Calculated properties

When hexagonal ScAuGe (#186) (under 2.5 GPa pressure) is calculated with WC (remark: doubtful), the density of electronic states g(E) within roughly 0.2 eV on either side of the Fermi level is 0.185 states/eV per atom.
We ran PBEsol on tetragonal Ba$_2$PbSnO$_6$ (#123) (remark: doubtful) and found that its density of electronic states g(E) within roughly 0.2 eV on either side of the Fermi level is 0.106 states/eV per atom.
We ran r2SCAN on fcc hafnium and found that its density of electronic states g(E) within roughly 0.2 eV on either side of the Fermi level is 1.355 states/eV per atom and its Fermi velocity averaged over the Fermi surface is 4.545 10⁵ m/s.
We ran PBE on cubic Zr$_3$Al (#221) (under 4 GPa pressure) and found that its density of electronic states g(E) within roughly 0.2 eV on either side of the Fermi level is 0.719 states/eV per atom and its Fermi velocity averaged over the Fermi surface is 3.397 10⁵ m/s.
When frohbergite (iron ditelluride) is calculated with LDA (remark: doubtful), the density of electronic states g(E) within roughly 0.2 eV on either side of the Fermi level is 0.129 states/eV per atom.
We ran PBE+D3(BJ) on a freestanding sheet of PtClBr (two monolayers in the same orientation, bromine above chlorine) and found that its density of electronic states g(E) within roughly 0.2 eV on either side of the Fermi level is 2.010 states/eV per atom and its interlayer binding energy of the bilayer is 0.235 J/m^2.
We ran vdW-DF-cx on LiNi2Sn (Fm-3m) and found that its density of electronic states g(E) within roughly 0.2 eV on either side of the Fermi level is 0.643 states/eV per atom and its Fermi velocity averaged over the Fermi surface is 5.104 10⁵ m/s.
When trigonal In$_2$NP (#156) is calculated with LDA, the density of electronic states g(E) within roughly 0.2 eV on either side of the Fermi level is 0.129 states/eV per atom.